{"compound": "KHTeOF4", "space_group": "P21", "system": "holes", "method": "r2SCAN+SOC", "remark": "The holes are so heavy that they may hop rather than move in bands, which the calculation assumes", "peak thermoelectric power factor per relaxation time at 300 K [×10¹⁰ W/(m K² s)]": 13, "peak thermoelectric power factor per relaxation time at 600 K [×10¹⁰ W/(m K² s)]": 15, "peak thermoelectric power factor per relaxation time at 900 K [×10¹⁰ W/(m K² s)]": 14}
{"compound": "Li4CrTi3S8", "space_group": "Cm", "method": "r²SCAN", "mean Li Bader volume [Å^3]": 3.6, "mean Cr Bader volume [Å^3]": 9.6, "mean Ti Bader volume [Å^3]": 9.5, "mean S Bader volume [Å^3]": 25.7}
{"compound": "Sc2VGaN", "space_group": "P4/mmm", "method": "r2SCAN+SOC", "V orbital moment for magnetization along the c axis [μB]": -0.025, "vanadium orbital moment m_orb for S ∥ a [μB]": -0.023}
{"compound": "SnV3O9", "space_group": "Cc", "method": "r2SCAN+U and HSE06", "static relative permittivity": 9.4}
{"compound": "LaYNBr3", "space_group": "C2/m", "method": "r2SCAN+rVV10", "lanthanum electric field gradient (Vzz) [×10²¹ V/m²]": 10.2, "asymmetry parameter of the electric field gradient at La": 0.91, "magnitude of the La quadrupole coupling constant [MHz]": 50.8, "highest La NQR frequency [MHz]": 9.90, "yttrium electric field gradient (Vzz) [×10²¹ V/m²]": 10.6, "asymmetry parameter of the electric field gradient at Y": 0.41}
{"compound": "Sr2GaSn2", "space_group": "C2/m", "method": "r²SCAN", "K0 [GPa]": 38}
{"compound": "Hf2CBi", "space_group": "P63/mmc", "system": "(0001) surface", "method": "r²SCAN", "remark": "on the Hf side of (0001), with the saddle 0.66 eV below the gas", "r2SCAN NH3(g) dissociative chemisorption barrier [eV]": 0.00}
{"compound": "Ba2MnTeO6", "space_group": "Fm-3m", "method": "HSE", "high-frequency dielectric constant": 4.06, "optical refractive index": 2.01, "optical birefringence": 0.000, "sub-gap reflectivity R": 0.113, "electronic polarizability [Å³ per formula unit]": 16.8}
{"compound": "CsNF6", "space_group": "#166", "method": "r2SCAN shifted to the HSE06 gap", "static refractive index n(0)": 1.52, "high-frequency dielectric constant": 2.32, "refractive index n (λ = 589 nm)": 1.54, "optical anisotropy Δn in the long-wavelength limit": 0.007, "birefringence (λ = 589 nm)": 0.009, "constringence": 52}
{"compound": "Cd2P3I", "space_group": "#15", "system": "positive charge carriers (holes)", "method": "r2SCAN+SOC", "absolute Seebeck coefficient S(T = 300 K) at doping level N = 1e+18 cm⁻³ [μV/K]": 512, "absolute Seebeck coefficient S(T = 300 K) at doping level N = 1e+19 cm⁻³ [μV/K]": 317, "absolute Seebeck coefficient S(T = 300 K) at doping level N = 1e+20 cm⁻³ [μV/K]": 150, "absolute Seebeck coefficient S(T = 300 K) at doping level N = 1e+21 cm⁻³ [μV/K]": 67}
{"compound": "CeThSb2", "space_group": "#166", "method": "r²SCAN", "heat of formation [eV per atom]": -1.28}
{"compound": "La4Pd2Ga5", "space_group": "#10", "method": "r²SCAN", "ρλ along the worst axis [×10⁻¹⁶ Ω m²]": 31.3}